Calculated properties

cesium silver niobium sulfide (Cs2AgNbS4) [No. 70] was studied in PET-MAD-S 1.6+D3(BJ) (machine-learned potential), where its cell volume V equals 2027 Å³ and its number of formula units Z equals 8.
Within r2SCAN+U+rVV10, CoOF (cobalt oxyfluoride) [No. 59] is found to have a cell volume V (Z = 2) of 58.26 Å³.
Within r2SCAN, potassium strontium osmium oxide (K3Sr2OsO6) [No. 12] is found to have a cell volume V of 387.1 Å³ and a number of formula units Z of 2.
Within optB86b-vdW, InSeI (indium selenoiodide) [No. 156] is found to have a cell volume V (Z = 1) of 103.8 Å³.